{"formula": "Ba2AlBiO6 (barium aluminum bismuth oxide)", "sg": "Fm-3m", "xc": "r2SCAN meta-GGA", "remark": "doubtful: two programs disagree under PBEsol", "lowest Γ-point phonon frequency excluding acoustic modes (imaginary reported as negative) [cm^-1]": 94.28}